Computed values

Task: estimate the a learned potential, harmonic, at constant volume, on a structure that the potential relaxed and DFT didn't result for MnMoO$_{4}$ [I4$_{1}$/a, no. 88].
Answer: constant-volume heat capacity C$_{V}$ at 298 K (MLIP, harmonic approximation) 113.4 J/(mol K)
Experiment gives MnMoO4 (C2/m) a heat capacity of 124.1 J/(mol K) (298 K).

Task: estimate the r2SCAN result for Ho4CoCd [F-43m].
Answer: energy above hull (E$_{hull}$) 0.0 meV per atom, DOS at E$_{F}$ 0.77 per eV per atom, bare Sommerfeld coefficient 10.80 mJ/(mol K²) and D$_{calc}$ 9.46 g cm⁻³

Q: What does r2SCAN give for MgHfPd$_{2}$ [Fm-3m, no. 225]?
A: The energy above hull (E$_{hull}$) is 1 meV per atom, the energy of cohesion is 4.78 eV per atom, the DOS at E$_{F}$ is 0.53 per eV per atom, the bare Sommerfeld coefficient is 5.04 mJ/(mol K²), the D$_{calc}$ is 10.16 g cm⁻³ and the energy of formation including the spin-orbit interaction is -0.711 eV per atom.

Task: estimate the r2SCAN result for FeIr$_{6}$Zn [P4/mmm, no. 123].
Answer: energy above hull (E$_{hull}$) 99 meV per atom, energy of cohesion 6.14 eV per atom, DOS at E$_{F}$ 0.81 per eV per atom, bare Sommerfeld coefficient 15.36 mJ/(mol K²), D$_{calc}$ 18.99 g cm⁻³ and energy of formation including the spin-orbit interaction -0.034 eV per atom

Task: estimate the r2SCAN result for PtAlCrO6 [P42nm].
Answer: lattice vibrational entropy at 50 K 3.6 J/(mol K), lattice vibrational entropy at 100 K 18.9 J/(mol K), lattice vibrational entropy at 200 K 69.3 J/(mol K), lattice vibrational entropy at 298 K 121.5 J/(mol K), lattice vibrational entropy at 600 K 248.4 J/(mol K) and lattice vibrational entropy at 1000 K 356.4 J/(mol K)

Q: What does r2SCAN give for CaLa$_{3}$ [P4/mmm, no. 123]?
A: The energy above hull (E$_{hull}$) is 21 meV per atom, the energy of cohesion is 3.45 eV per atom, the DOS at E$_{F}$ is 1.19 per eV per atom, the bare Sommerfeld coefficient is 11.20 mJ/(mol K²) and the D$_{calc}$ is 4.81 g cm⁻³.

Q: What does PBEsol give for Sr$_{2}$SeTe [R-3m, no. 166]?
A: The entropy S at T = 298.15 K is 173.36 J/(mol K).

Task: estimate the r2SCAN+rVV10 result for SrIn2As2 [P63/mmc].
Answer: lattice vibrational entropy at 50 K 28.5 J/(mol K), lattice vibrational entropy at 100 K 79.0 J/(mol K), lattice vibrational entropy at 200 K 152.0 J/(mol K), lattice vibrational entropy at 298 K 199.0 J/(mol K), lattice vibrational entropy at 600 K 284.5 J/(mol K) and lattice vibrational entropy at 1000 K 348.0 J/(mol K)

Task: estimate the r2SCAN result for Ti3PdO [Pm-3m].
Answer: energy above hull (E$_{hull}$) 37 meV per atom, energy of cohesion 5.59 eV per atom, DOS at E$_{F}$ 0.76 per eV per atom, bare Sommerfeld coefficient 8.95 mJ/(mol K²) and D$_{calc}$ 6.49 g cm⁻³

Q: What does r2SCAN give for Sc$_{3}$NiAl$_{2}$C [Fd-3m, no. 227]?
A: The energy above hull (E$_{hull}$) is 0.0 meV per atom, the energy of cohesion is 5.19 eV per atom, the DOS at E$_{F}$ is 0.36 per eV per atom, the bare Sommerfeld coefficient is 6.02 mJ/(mol K²) and the D$_{calc}$ is 3.91 g cm⁻³.

Q: What does r2SCAN give for KAg$_{2}$IrF$_{8}$ [P2/m, no. 10]?
A: The energy above hull (E$_{hull}$) is 51 meV per atom, the energy of cohesion is 3.49 eV per atom, the DOS at E$_{F}$ is 0.13 per eV per atom, the bare Sommerfeld coefficient is 3.7 mJ/(mol K²), the D$_{calc}$ is 5.57 g cm⁻³ and the energy of formation including the spin-orbit interaction is -1.775 eV per atom.

Q: What does r2SCAN+U give for Ba$_{2}$UNbO$_{6}$ [C2/m, no. 12]?
A: The energy above hull (E$_{hull}$) is 51 meV per atom, the DOS at E$_{F}$ is 0.27 per eV per atom, the bare Sommerfeld coefficient is 6.3 mJ/(mol K²), the D$_{calc}$ is 7.45 g cm⁻³ and the Fermi-level DOS including spin-orbit effects is 0.27 per eV per atom.